Calculated properties

Within SevenNet-0 (machine-learned potential), Cd4HgSSeTe3 in Cm is found to have a formation energy of -0.47 eV per atom.

Ag2CuAl in P4/mmm was studied in DFT-r2SCAN, where its density of states within about 0.4 eV of the Fermi level equals 0.277 states/eV per atom and its highest zone-centre vibration of the computed cell equals 263.1 cm⁻¹.

Zn on Ga's site in Zn2Ga4Se5S3 in P21 was studied in the study of a defect in HSE06 (with r2SCAN+rVV10's lattice and size correction), where its defect's acceptor level by HSE06, above the valence-band top equals 0.33 eV and its defect's deepest level by HSE06, from the nearer band edge equals 0.33 eV.

Within DFT-r2SCAN, CaCuTeF in P4/nmm is found to have a hydrostatic bulk modulus of 62.9 GPa.

C6H6CuIN2O in P2_1/c was studied in r2SCAN+rVV10, where its density equals 2.52 g/cm³.

Hg3Tl in Pm-3m was studied in DFT-r2SCAN, where its states at the Fermi level per eV per atom of its element (Hg 5d) equals 0.007, its states at the Fermi level per eV per atom of its element (Tl 6s) equals 0.012 and its states at the Fermi level per eV per atom of its element (Tl 6p) equals 0.64.

Sb2Si3O9 in P6_3/m was studied in r2SCAN+rVV10, where its electron effective mass equals 1.60 electron masses.

Within r2SCAN+U, VMo2O6 in P4_2/mnm is found to have a reflectance (450 nm) of 16 %, a reflectance (550 nm) of 12 %, a reflectance (633 nm) of 15 % and a reflectance (650 nm) of 17 %.

Ba2Sn3O8 in C2/m was studied in DFT-r2SCAN, where its electron Frohlich coupling equals 1.82, its electron polaron binding equals 104 meV, its electron polaron mass equals 0.53 m_e, its hole Frohlich coupling equals 5.04, its hole polaron binding equals 298 meV and its mean longitudinal polar phonon equals 56 meV.

Cu2ZnSiTeSe3 in Cm was studied in HSE06 + spin-orbit coupling, where its undoped conductivity over relaxation time (900 K) equals 0.0019 ×10¹⁸ per Ω m s.

A pair made of carbon substituting for phosphorus and a phosphorus vacancy in cubic indium(III) phosphide in F-43m was studied in DFT-r2SCAN, where its metastable transition level above valence band (+2/+1) equals 0.36 eV and its metastable transition level above valence band (+1/0) equals -0.01 eV.

Within DFT-r2SCAN, the (101) BaLaCuTiO6 surface in P4/mmm is found to have a surface energy of 1.24 J/m².

ScAgAl2 in P4/mmm was studied in DFT-r2SCAN, where its nearest neighbours (Ag–Al) equals 2.92 Å and its nearest neighbours (Sc–Al) equals 2.92 Å.

A neutral nitrogen vacancy (site 1 of 2) in YSc2Ga3N6 in C2/m (vs. pure elements, 36 atoms/cell) was studied in DFT-HSE06 (remark: doubtful: it includes the strain energy of another functional's geometry), where its formation energy equals 3.73 eV.

La2TeS2 in P-3m1 (calculated at 300 K) was studied in r2SCAN+rVV10, where its lattice thermal conductivity within one 100 nm grain (a) equals 3.1 W/(m K), its lattice thermal conductivity within one 100 nm grain (b) equals 3.1 W/(m K) and its lattice thermal conductivity within one 100 nm grain (c) equals 3.5 W/(m K).

Within DFT (LDA), Ca4Ni4Ga in C2/m (remark: doubtful: it includes the strain energy of another functional's geometry) is found to have a formation energy of -0.23 eV per atom.